First-principles data

1T-PtS2 (space group P-3m1)
functional: M05-2X
calculated energy gap: 3.19 eV
observed: band gap 0.95 eV

tetragonal TaIrRbO6 (space group P4122)
functional: DFT-HSE06
calculated energy gap: 1.70 eV

tetragonal SnMnRb2O4 (space group I-4)
functional: DFT-HSE06
calculated energy gap: 2.29 eV

monoclinic TiCl3 (space group C2/c)
functional: DFT-HSE06
calculated energy gap: 2.58 eV

orthorhombic Ta2BiO6F (space group Imma)
functional: DFT-HSE06
calculated energy gap: 3.78 eV

tetragonal PtMg2SrGe (space group I4mm)
functional: DFT-HSE06
calculated energy gap: 0.00 eV

AcAgSeS (space group R-3m)
functional: r2SCAN+rVV10
calculated energy gap: 1.82 eV

rhombohedral Co5U (space group R-3m), non-spin-polarized
functional: DFT-r2SCAN
calculated energy gap: 0.00 eV